According to r2SCAN meta-GGA, orthorhombic LuNi$_5$Sn in Pnma has an average volume of lutetium atoms by Bader partitioning of 13.6 Å^3, an average volume of nickel atoms by Bader partitioning of 12.8 Å^3 and an average volume of tin atoms by Bader partitioning of 18.1 Å^3. At the r2SCAN meta-GGA level, orthorhombic LaY$_3$V$_4$O$_{16}$ in C222 (remark: without LO-TO splitting) shows a highest Γ-point phonon frequency of 911 cm⁻¹. At the r²SCAN+rVV10 level, trigonal KLiTeI$_6$ in P312 shows a m$_h$* (ab plane) of 4.8 m₀ and a hole mass parallel to the c-axis of 7.0 m₀. According to r2SCAN meta-GGA, trigonal Mg$_3$Mn$_3$Se$_4$Te$_2$ in P3m1 (remark: not the ground state) has a minimum optical phonon frequency ω$_{min}$ at the Γ point (imaginary modes negative) of 23.78 cm⁻¹. At the r2SCAN meta-GGA level, tetragonal CaNi$_4$Cu$_8$ in I4/mmm shows a computed band gap E$_g$ of 0.00 eV. At the r2SCAN meta-GGA level, Fe5SiB2 in I4/mcm (at 600 K) shows a median MFP of heat-carrying phonons of 22 nm, a median v$_g$ of heat-carrying phonons of 3.7 km/s and a median heat-carrier lifetime of 6.1 ps. According to r2SCAN meta-GGA, the Ge-H pair ($\mathrm{Ge_{Si}}$–$\mathrm{H_{i}}$) in diamond cubic silicon in Fd$\bar{3}$m has a metastable (0/+) donor level above the valence band of 0.64 eV and a metastable (−/0) acceptor level above the valence band of 0.34 eV. At the r2SCAN meta-GGA level, the Ge-Mg pair ($\mathrm{Ge_{Zr}}$–$\mathrm{Mg_{Zr}}$) in m-zirconium oxide (remark: the host may rearrange around Ge_Zr–Mg_Zr(0)) shows a binding energy of the complex for $\mathrm{Ge_{Zr}}^{×}$ + $\mathrm{Mg_{Zr}}^{×}$ ⇌ ($\mathrm{Ge_{Zr}}$–$\mathrm{Mg_{Zr}}$)$^{×}$ (energy cost of separating the pair) of 0.68 eV. According to r²SCAN+rVV10, orthorhombic Hf$_4$Bi$_3$Te in Pmmn has a D(E$_F$) with spin-orbit interaction of 0.38 per eV per atom. At the r²SCAN+rVV10 level, tetragonal LiBiHg$_2$S$_4$ in I$\bar{4}$2m shows an average Bader charge of Li of 0.88 e, an average Bader charge of Bi of 1.31 e, an average Bader charge of Hg of 0.58 e and an average Bader charge of S of -0.84 e. According to r2SCAN meta-GGA, orthorhombic TiPdZn$_6$ in Amm2 has a Ti 3d projected DOS at the Fermi level (states/eV per Ti atom) of 1.32, a Pd 4d projected DOS at the Fermi level (states/eV per Pd atom) of 0.20 and a Zn 3d projected DOS at the Fermi level (states/eV per Zn atom) of 0.009. At the r²SCAN+rVV10 level, the YSb(100)/KCl(100) interface, fit 2 (remark: this method failed a lab check: work of separation) shows a separation work of 0.260 J m-2. At the r2SCAN meta-GGA level, orthorhombic Zr$_3$Ti$_2$Zn$_3$ in Immm shows a real part of the dielectric function at 633 nm of 4.3 and an ε″(633 nm) of 22. According to r2SCAN meta-GGA, monoclinic Sc$_3$Ga$_4$Al$_2$ in C2/m has an elastic constant C$_{11}$ of 185 GPa, an elastic constant C$_{12}$ of 58.7 GPa, an elastic constant C$_{13}$ of 22.0 GPa, an elastic constant C$_{22}$ of 189 GPa, an elastic constant C$_{23}$ of 54.0 GPa and an elastic constant C$_{33}$ of 185 GPa. According to PET-MAD-S 1.6 (machine-learned potential), Zr3W3C5 in Cm (-1% biaxial strain in the (001) plane) has a strain energy of 3.012 meV per atom and a mean in-plane normal stress in the tension-positive convention of -3.890 GPa. According to DFT (PBEsol), triclinic NaCuI$_6$ in P$\bar{1}$ (in the unit cell of NaAuI$_6$) has a K$_0$ of 6 GPa. At the r²SCAN+rVV10 shifted to the HSE06 gap level, C24H28N2 in P-1 shows a computed excess of the optical onset over the energy gap of 0.19 eV, a lowest photon energy with direct absorption coefficient α$_{dir}$ ≥ 10 μm⁻¹ of 2.64 eV, a direct absorption coefficient at 589 nm of 0.00 per μm and an ideal solar cell efficiency η (thickness L = 0.5 μm, direct absorption) of 9.5 %. According to r2SCAN meta-GGA, delafossite LaCuO$_2$ has an energy above hull (E$_{hull}$) of 19 meV per atom, an E$_{coh}$ of 5.87 eV atom⁻¹ and a density ρ of 5.38 g/cm3. According to r2SCAN meta-GGA, trigonal Sr$_3$Cu$_2$TaO$_9$ in P$\bar{3}$m1 has a shear modulus of elasticity of 83.9 GPa, an elastic modulus of 214 GPa, a Poisson's ratio (μ) of 0.27, a density ρ of 6.70 g/cm3, an inverse volume compressibility of 158 GPa and a universal elastic anisotropy index of 0.08. At the PBE0 level, Sc on Hf's site next to Zr on Hf's site in HfO2 in Pca21 (remark: the host may rearrange around Sc_Hf(+1)) shows a binding energy of the complex for $\mathrm{Sc_{Hf}}^{•}$ + $\mathrm{Zr_{Hf}}^{×}$ ⇌ ($\mathrm{Sc_{Hf}}$–$\mathrm{Zr_{Hf}}$)$^{•}$ (energy cost of separating the pair) of -0.04 eV. At the r²SCAN+rVV10 level, CaLa2N in P-3m1 shows a R at λ = 450 nm of 34 %, a R at λ = 550 nm of 50 %, a R at λ = 633 nm of 57 % and a R at λ = 650 nm of 60 %. At the r2SCAN meta-GGA level, tetragonal Sc$_4$MgPd$_5$ in P4/mmm shows a color coordinate L* of 75, a CIE 1976 a* coordinate of 3, a b* (CIELAB color) of 24 and a chroma (C*$_{ab}$) of 24. According to r²SCAN+rVV10, Y7BCl12 in R-3 has an ω$_p$ of 0.97 eV, an RMS Fermi velocity of 1.90 ×10⁵ m/s, a resistivity–mean free path product (ρλ) of 114 ×10⁻¹⁶ Ω m², a lowest plasma frequency ω$_p$ of 0.66 eV, a maximum Drude plasma frequency of 1.40 eV and a best-axis ρλ of 61.4 ×10⁻¹⁶ Ω m². According to r²SCAN+rVV10, stannite Cu2CdSiTe4 in I-42m has a principal EFG component V$_{zz}$ at the Cu site of -0.48 ×10²¹ V/m², an asymmetry parameter of the electric field gradient at Cu of 0.00, a magnitude of e²qQ/h at the Cu site of 2.56 MHz, a Cu NQR frequency ν$_{NQR}$ (highest line) of 1.28 MHz, a principal EFG component V$_{zz}$ at the Cd site of 3.50 ×10²¹ V/m² and an asymmetry parameter of the electric field gradient at Cd of 0.00.